Simulation summary

francium cobalt vanadium fluoride (FrCoVF6) [C2/m] / r2SCAN+U / nearest-neighbour bond length d(V–F) 1.91 Å / nearest-neighbour bond length d(Co–F) 1.99 Å / nearest-neighbour bond length d(Fr–F) 3.13 Å
Y4GeSiTe2 [P2/m] / r2SCAN+rVV10 / single-crystal elastic constant C46 17.4 GPa